Calculated properties

* LuOBr [P4/nmm], at 300 K: r2SCAN+rVV10 median free path (heat carriers) 8.6 nm, median speed (heat carriers) 2.2 km/s, median lifetime (heat carriers) 5.1 ps
* Sr3YbRhO6 [R-3c], at a temperature of 300 K: r2SCAN meta-GGA median free path (heat carriers) 30 nm, median speed (heat carriers) 2.9 km/s, median lifetime (heat carriers) 8.9 ps
* CdSnSbP [I212121], at 300 K: r2SCAN+rVV10 median free path (heat carriers) 210 nm, median speed (heat carriers) 1.9 km/s, median lifetime (heat carriers) 100 ps
* Mg2Al2Se5 [P-3m1], at a temperature of 300 K: r2SCAN+rVV10 median free path (heat carriers) 29 nm, median speed (heat carriers) 2.3 km/s, median lifetime (heat carriers) 12 ps
* η-TiNi3 [P63/mmc], at 600 K: r2SCAN meta-GGA median free path (heat carriers) 8.9 nm, median speed (heat carriers) 2.8 km/s, median lifetime (heat carriers) 4.0 ps
* Hf2ON2 [I4/mmm], at a temperature of 300 K: r2SCAN meta-GGA median free path (heat carriers) 120 nm, median speed (heat carriers) 3.2 km/s, median lifetime (heat carriers) 37 ps
* YAuSnS3 [Pnma], at a temperature of 300 K: r2SCAN meta-GGA median free path (heat carriers) 22 nm, median speed (heat carriers) 1.6 km/s, median lifetime (heat carriers) 13 ps
* MnAl2Se2S2 [C2], at a temperature of 300 K: r2SCAN meta-GGA median free path (heat carriers) 120 nm, median speed (heat carriers) 2.5 km/s, median lifetime (heat carriers) 41 ps